Calculated properties

formula	symmetry	method	result
orthorhombic BaCu2S2	-	r²SCAN	Ba root mean square displacement (1D RMSD) at 0 K 0.038 Å; Cu root mean square displacement (1D RMSD) at 0 K 0.054 Å; S root mean square displacement (1D RMSD) at 0 K 0.051 Å
Ti2FeAl	P4/mmm	r²SCAN	formation energy from the elements -0.32 eV per atom
CuC10N2H6I4Br2	P-1	r2SCAN+rVV10	net magnetization 0.027 T
CaY5Ag6	Cmmm, orthorhombic	r²SCAN	real dielectric function ε_1(633 nm) -4.0; dielectric loss factor ε″ at 633 nm wavelength 4.7